Calculated properties

HgGa₄As₄S (space group #160); HSE06; Nv*K* (electrons, HSE06) 0.9; HSE06 electron effective mass along the lightest direction 0.08 m0; effective mass m* of electrons along the axis of largest mass from the HSE06 hybrid functional 0.08 m0; minimum vertical separation between the two lowest conduction bands near the CBM (HSE06) 0.56 eV; assured electron complexity factor (HSE06) 0.9; assured DOS mass md* for electrons from HSE06 0.07 m0
Ga₃AlN₄ (space group #6); HSE06; Nv*K* (electrons, HSE06) 1; HSE06 electron effective mass along the lightest direction 0.23 m0; effective mass m* of electrons along the axis of largest mass from the HSE06 hybrid functional 0.25 m0; minimum vertical separation between the two lowest conduction bands near the CBM (HSE06) 2.34 eV; assured electron complexity factor (HSE06) 1; assured DOS mass md* for electrons from HSE06 0.24 m0